DFT results

Q: What does r2SCAN+D4 give for yttrium hypocarbide electride (R3̄m)?
A: The bulk modulus is 66 GPa.

Q: What does r2SCAN+rVV10 give for Sn₂SeS (Pmc2₁)?
A: The bulk modulus is 32 GPa.

Task: estimate the DFT (r2SCAN) result for Fe₃Ir₁₃ (Amm2).
Answer: bulk modulus 320 GPa

Q: What does r2SCAN+rVV10 give for Ba4Bi2O (I4/mmm)?
A: The bulk modulus is 37 GPa.

Q: What does DFT (r2SCAN) give for SrCo₂GeN (Cmcm)?
A: The bulk modulus is 108 GPa.

Q: What does PET-OMAD-S (machine-learned potential) give for PdAu2In (P4/mmm)?
A: The bulk modulus is 146 GPa.

Q: What does MACE-MPA-0 (machine-learned potential) give for NiAgCu₂ (R3m)?
A: The bulk modulus is 125 GPa.

Task: estimate the DFT (r2SCAN) result for Sc₆HfZr₆TaN₁₆ (R3̄m).
Answer: bulk modulus 213 GPa

Q: What does DFT (r2SCAN) give for Rh4AgGa5 (P4/mmm)?
A: The bulk modulus is 161 GPa.

Q: What does r2SCAN+rVV10 give for KInO2 (R-3m)?
A: The bulk modulus is 105 GPa.

Task: estimate the hybrid DFT (HSE06) result for Co₄ZnGa₃ (P4/mmm).
Answer: bulk modulus 194 GPa

Task: estimate the DFT (r2SCAN) result for Zr₂ZnIn₃ (Cmmm).
Answer: bulk modulus 95 GPa